hybrid DFT (HSE06) run on monoclinic LuBaF5 in C2/c finished: theoretical energy gap = 9.50 eV
hybrid DFT (HSE06) run on triclinic C12H19NO3 in P1 finished: theoretical energy gap = 5.49 eV
SevenNet-l3i5 (machine-learned potential) run on rhombohedral ScCsSe2 in R-3m finished: lowest zone-center optical phonon frequency (negative if imaginary) = 53.25 cm^-1
r2SCAN+U run on tetragonal Mn2Rb3F7 in I4/mmm finished: AFM–PM transition temperature T_N = 48 K, T_MF = 91 K, Curie-Weiss temperature θ_CW = -97 K, magnon bandwidth = 9.4 meV, largest spin-wave velocity = 3.9 km s⁻¹
DFT (r2SCAN) run on tetragonal InPt9V2 in P4/mmm finished: formation energy per atom = -0.51 eV per atom
DFT (r2SCAN) run on triclinic ZrSr4N4 in P-1, at 600 K finished: κ_ph = 1.7 W/(m·K), k_L (no isotope scattering) = 1.7 W/(m·K), phonon thermal conductivity for a grain size of 100 nm = 1.4 W/(m·K), lattice thermal diffusivity = 0.82 mm²/s, isochoric heat capacity per unit volume = 2.01 MJ/(m³ K), anharmonic phonon linewidth as a percentage of phonon frequency (weighted by heat capacity) = 6.6
DFT (r2SCAN) run on tetragonal Sn2ZnLa in P4/nmm finished: ⟨V_Bader⟩(La) = 23.7 Å³, ⟨V_Bader⟩(Zn) = 17.7 Å³, ⟨V_Bader⟩(Sn) = 31.3 Å³
DFT (r2SCAN) run on AuZn6Ga in P-1 finished: shortest Zn–Zn bond length = 2.56 Å, distance between the nearest zinc and gallium atoms = 2.58 Å, distance between the nearest gold and zinc atoms = 2.62 Å
DFT (r2SCAN) run on matlockite-type neodymium oxychloride, (103) surface plane, outermost layer Cl, subsurface NdO, from the bulk band edges (remark: 4f levels left out) finished: VBM depth below vacuum = 6.59 eV
r2SCAN with HSE06 band edges run on InAlAs2(110) with a Sc3Si5 overlayer (remark: this method failed a lab check: a barrier's change between two contacts on one III–V crystal; this method failed a lab check: a barrier's change between two nitrides or other such compounds on Si or Ge) finished: Schottky barrier height for electrons = 0.31 eV, Schottky barrier height for holes = 1.05 eV
DFT (r2SCAN) run on K2CrMoN4 in P1 finished: electric field gradient V_zz at Cr = -1.03 ×10²¹ V/m², asymmetry parameter of the electric field gradient at Cr = 0.93, Cr NQCC (absolute value) = 3.75 MHz, highest NQR transition frequency for Cr = 2.13 MHz, electric field gradient V_zz at Mo = -0.68 ×10²¹ V/m², asymmetry parameter of the electric field gradient at Mo = 0.28
hybrid DFT (HSE06) run on Cs2NaHoI6 in I4/m (remark: 4f levels left out) finished: theoretical minimum direct energy gap = 4.45 eV, theoretical E_g (with SOC) = 4.15 eV, theoretical spin-orbit-corrected direct band-gap energy = 4.15 eV